Calculated properties

crystal, space group, case, theory, remark, result, measured
orthorhombic ZrNiGe, Pnma, -, DFT-r2SCAN, -, E_form -0.82 eV per atom, -
WC-type tantalum carbide, -, -, DFT-r2SCAN, -, crystallographic density Dx 13.86 g/cm^3; cohesive energy 8.05 eV per atom; density of states at the Fermi level 0.379 per eV per atom, "TaC (Fm-3m): density = 14.1 g/cm³; TaC (NaCl type, Fm-3m): cohesive energy = 8.49 eV per atom"
rhombohedral germanium arsenide (GeAs), R3m, -, DFT-r2SCAN, -, bulk modulus 27 GPa, -
cubic SrPt4Sn, F-43m, -, DFT-r2SCAN, -, volume-normalised absorption cross-section of a small spherical particle in water over 400–700 nm 13 μm²/μm³; volume-normalised absorption cross-section of a small spherical particle in water over 700–1350 nm 4.0 μm²/μm³, -
C40 tantalum digermanide, P6_422, -, DFT-r2SCAN, -, 5d-projected electron count per Ta site in the occupied bands 4.2; centre of gravity of the occupied Ta 5d states with respect to the Fermi energy -2.91 eV; 4s-projected electron count per Ge site in the occupied bands 1.3; centre of gravity of the occupied Ge 4s states with respect to the Fermi energy -9.07 eV; 4p-projected electron count per Ge site in the occupied bands 2.7; centre of gravity of the occupied Ge 4p states with respect to the Fermi energy -4.37 eV, -
trigonal AgCoScF6, P-31c, -, r2SCAN+U, -, "B/G 3.38; longitudinal wave speed cL 4.15 km s⁻¹; shear sound velocity 1.91 km s⁻¹; average elastic wave velocity vm 2.15 km s⁻¹; ΘD 264 K; κph,min 0.75 W/(m·K)", -
monoclinic YMo2SbO9, C2/c, "antisite Sb on the Y sublattice, at (0, 0.67, 0.25), Wyckoff 4e, for the growth condition that minimizes the defect's E_f", r2SCAN with HSE06 band edges, further charges may be stable, "formation energy (charge 0, Fermi level at VBM) 0.74 eV", -
monoclinic As2Se2S, C2/m, -, r2SCAN+rVV10, -, "r2SCAN-BTE κl ∥ a at 300 K 0.62 W/(m·K); b-axis lattice thermal conductivity at 300 K from the Boltzmann transport equation with r2SCAN 2.76 W/(m·K); c-axis κ_lat at 300 K from first-principles Boltzmann transport (r²SCAN) 0.80 W/(m·K); mean free path above which phonons carry half of the heat at 300 K (Boltzmann transport, r²SCAN) 8.1 nm; mean κ_lat at 300 K with no phonon–isotope scattering (r2SCAN phonon BTE) 1.39 W/(m·K); four-phonon scattering fraction for heat-carrying modes at 300 K from the Boltzmann transport equation with r2SCAN 17.8 %", -